| compound | system | method | remark | result |
|---|---|---|---|---|
| a-La–Al–O (20 at.% La, 20 at.% Al and 60 at.% O) | silver interstitial, mean over sites | HSE06 | this method missed its lab check; a learned potential made the glass | Et − EV, vertical transition 0 → -1 4.97 eV; vertical charge transition level below the CBM, charge 0 to -1 0.30 eV; Et − EV, vertical transition -1 → 0 2.45 eV; vertical charge transition level below the CBM, charge -1 to 0 2.82 eV |
| a-Al–Hf–O (25 at.% Al, 12.5 at.% Hf and 62.5 at.% O) | oxygen self-interstitial, mean over sites | HSE06 | this method missed its lab check; a learned potential made the glass; only 1 of 6 sites gave a value | Et − EV, vertical transition 0 → -1 6.45 eV; vertical charge transition level below the CBM, charge 0 to -1 -0.56 eV |
| a-Hf–Si–N–O (18.2 at.% Hf, 18.2 at.% Si, 18.2 at.% N and 45.5 at.% O) | selenium-for-silicon substitution, mean over sites | HSE06 | this method missed its lab check in oxides; a learned potential made the glass | Et − EV, vertical transition -1 → 0 0.59 eV; vertical charge transition level below the CBM, charge -1 to 0 3.84 eV |
| a-Y–O (40 at.% Y and 60 at.% O) | fluorine interstitial, mean over sites | HSE06 | this method missed its lab check; a learned potential made the glass; only 3 of 6 sites gave a value | Et − EV, vertical transition 0 → -1 3.02 eV; vertical charge transition level below the CBM, charge 0 to -1 2.20 eV |